Cd₂ZnHg₃S₃Se₃ [Cm, monoclinic] by GGA-PBEsol -> energy of mixing ΔE_mix (reference states: Cd₂Hg₄S₃Se₃ and Cd₂Zn₄S₃Se₃, both in space group Cm) 12.24 meV atom⁻¹